Computed values

compound; symmetry; system; functional; result
Sc₃P₂; Pnma, #62; -; r2SCAN; "ΔE_hull 19 meV/atom; atomisation energy per atom 5.18 eV/atom; electronic density of states at the Fermi level N(E_F) 0.70 per eV per atom; γ_bare 8.30 mJ/(mol K²); crystallographic density D_x 3.44 g/cm3"
Li2FeSiO4; P21/c; -; r2SCAN+U; "vibrational entropy at 50 K 5.6 J/(mol K); vibrational entropy at 100 K 24.0 J/(mol K); vibrational entropy at 200 K 72.8 J/(mol K); vibrational entropy at 298 K 120.0 J/(mol K); vibrational entropy at 600 K 232.0 J/(mol K); vibrational entropy at 1000 K 326.4 J/(mol K)"
Cs₂AgInCl₆ double perovskite; -; -; r2SCAN+rVV10; "vibrational entropy at 50 K 87 J/(mol K); vibrational entropy at 100 K 199 J/(mol K); vibrational entropy at 200 K 348 J/(mol K); vibrational entropy at 298 K 442 J/(mol K); vibrational entropy at 600 K 613 J/(mol K); vibrational entropy at 1000 K 740 J/(mol K)"
TaNb2HfN4; Pmm2; -; PBEsol+DMFT; Sommerfeld constant 8.344 mJ/(mol K²)
rutile VO₂; P4₂/mnm, #136; under 10 GPa pressure; PBEsol+DMFT; Sommerfeld constant 17.133 mJ/(mol K²)
Y₃Sc₇Ni₄; C2/m, #12; -; r2SCAN; "ΔE_hull 89 meV/atom; atomisation energy per atom 4.42 eV/atom; electronic density of states at the Fermi level N(E_F) 0.74 per eV per atom; γ_bare 24.5 mJ/(mol K²); crystallographic density D_x 4.50 g/cm3"
MgBe₂As₂; P3̄m1, #164; -; PET-OMAD-S (machine-learned potential); entropy at 298.15 K 123.85 J/(mol K)
AlB4P4Sb; Imm2; -; r2SCAN; "wavenumber of the lowest-lying optical phonon at the Brillouin zone centre (negative if imaginary) 113.0 cm^-1; directionally averaged linear coefficient of thermal expansion (CTE) at 300 K 2.959 ppm/°C; Gruneisen gamma at 300 K 0.595; isobaric heat capacity C_p at T = 300 K 171.7 J/(mol K); entropy at 298.15 K 151.2 J/(mol K)"
ZnH₂Se₂O₈; P2₁/c, #14; -; r2SCAN; "heat capacity C_v at 50 K 47 J/(mol K); heat capacity C_v at 100 K 100 J/(mol K); heat capacity C_v at 200 K 169 J/(mol K); heat capacity C_v at 298 K 211 J/(mol K); heat capacity C_v at 600 K 270 J/(mol K); heat capacity C_v at 1000 K 296 J/(mol K)"
HfPdSi; P6̄2m, #189; -; r2SCAN; "wavenumber of the lowest-lying optical phonon at the Brillouin zone centre (negative if imaginary) 90.60 cm^-1; directionally averaged linear coefficient of thermal expansion (CTE) at 300 K 9.073 ppm/°C; Gruneisen gamma at 300 K 2.047; isobaric heat capacity C_p at T = 300 K 70.47 J/(mol K); entropy at 298.15 K 95.79 J/(mol K)"
Np₆PuO₁₂; R3̄, #148; -; r2SCAN; "ΔE_hull 8 meV/atom; atomisation energy per atom 6.89 eV/atom; electronic density of states at the Fermi level N(E_F) 0.63 per eV per atom; γ_bare 28.3 mJ/(mol K²); crystallographic density D_x 10.6 g/cm3; formation enthalpy with spin-orbit coupling -3.516 eV/atom"
Ba6In2N; Fm-3m; -; r2SCAN; "ΔE_hull 1 meV/atom; atomisation energy per atom 2.92 eV/atom; electronic density of states at the Fermi level N(E_F) 0.65 per eV per atom; γ_bare 13.86 mJ/(mol K²); crystallographic density D_x 4.89 g/cm3"
scheelite-type LaAsO₄; -; -; r2SCAN; "vibrational entropy at 50 K 8.4 J/(mol K); vibrational entropy at 100 K 31.8 J/(mol K); vibrational entropy at 200 K 81.0 J/(mol K); vibrational entropy at 298 K 121.8 J/(mol K); vibrational entropy at 600 K 210.0 J/(mol K); vibrational entropy at 1000 K 282.0 J/(mol K)"
La₄PtIn; F4̄3m, #216; -; r2SCAN; "ΔE_hull 13 meV/atom; atomisation energy per atom 4.67 eV/atom; electronic density of states at the Fermi level N(E_F) 0.96 per eV per atom; γ_bare 13.56 mJ/(mol K²); crystallographic density D_x 7.64 g/cm3; formation enthalpy with spin-orbit coupling -0.693 eV/atom"
BiZrS₂; R3̄m, #166; -; r2SCAN; "ΔE_hull 122 meV/atom; atomisation energy per atom 4.69 eV/atom; electronic density of states at the Fermi level N(E_F) 0.48 per eV per atom; γ_bare 4.52 mJ/(mol K²); crystallographic density D_x 6.18 g/cm3; formation enthalpy with spin-orbit coupling -1.238 eV/atom"
Fe₂MnSb; Fm3̄m, #225; -; r2SCAN; "ΔE_hull 282 meV/atom; atomisation energy per atom 3.61 eV/atom; electronic density of states at the Fermi level N(E_F) 0.67 per eV per atom; γ_bare 6.32 mJ/(mol K²); crystallographic density D_x 8.59 g/cm3; formation enthalpy with spin-orbit coupling 0.168 eV/atom"